Calculated properties

## Lu10O11(SeO3)4 (#1)
DFT-HSE06 results
E_form: -2.70 eV atom⁻¹

## BaSi(BO3)2 (#148)
DFT-HSE06 results
total magnetic moment per atom: 0.00 μB per atom